Computed values

Ag3PF6 (P-31m)
functional: r2SCAN+rVV10
unit cell volume (Z = 1): 136.3 Å³
volume per atom: 13.63 Å³

Sr2RhSbO6 (R-3, no. 148)
functional: r2SCAN
volume of the conventional unit cell (hexagonal axes): 377.4 Å³
number of atoms in the cell: 30

LiSr4CeZn4P7 (R3m, no. 160)
functional: r2SCAN
unit cell volume (hexagonal axes): 1134 Å³
number of formula units Z: 3

Ba2TiSiP4 (C2/c, no. 15)
functional: r2SCAN
conventional cell volume: 1680 Å³
number of formula units Z: 8

6H-CdI2 (P3m1, no. 156)
functional: PBE+D3(BJ)
unit cell volume: 318.7 Å³
number of atoms in the cell: 9

ferruccite (NaBF4) (Cmcm)
functional: r2SCAN+D3
volume of the conventional unit cell (24 atoms): 273.4 Å³

Cs3RbGa4H4 (Pm, no. 6)
functional: PBEsol
volume of the unit cell (12 atoms): 392.7 Å³
volume per atom: 32.72 Å³

RuAl6 (Cmcm)
functional: r2SCAN
unit cell volume (Z = 4): 434.3 Å³
volume per atom: 15.51 Å³

RuIn3 (P42/mnm)
functional: PBE
cell volume (16 atoms): 368.5 Å³

ZrSn2S4Se2 (P3m1, no. 156)
functional: PBE+D3(BJ)
unit cell volume: 207.6 Å³
number of atoms in the cell: 9

HfCl4 (P2/c, no. 13)
functional: rev-vdW-DF2
cell volume (Z = 2): 270.3 Å³

CdGaPSe (R3m, no. 160)
functional: AM05
cell volume V (hexagonal axes): 287.2 Å³
number of atoms in the cell: 12

Nb2WSi3Ge3 (C2, no. 5)
functional: HSEsol
unit-cell volume: 261.7 Å³
number of atoms in the cell: 18

La3Sn7 (Cmmm, no. 65)
functional: PET-MAD-S 1.6 (machine-learned potential)
unit cell volume (Z = 2): 567.9 Å³

KPb4S5 (I4/m, no. 87)
functional: PBEsol
unit-cell volume (Z = 2): 510.8 Å³
volume per atom: 25.54 Å³

Ti2Mo2CN (Imm2, no. 44)
functional: PET-MAD-S 1.6 (machine-learned potential)
unit cell volume (12 atoms): 149.0 Å³